First-principles data

We ran DFT (r2SCAN) on PbBi2Nb2O9 (Cmc21) (at 300 K) and found that its κ$_L$ along a in a single 100 nm grain is 0.97 W m⁻¹ K⁻¹, its phonon thermal conductivity in the b direction inside one 100 nm grain is 1.4 W m⁻¹ K⁻¹ and its c-axis κ$_{ph}$ within one 100 nm crystallite is 1.5 W m⁻¹ K⁻¹.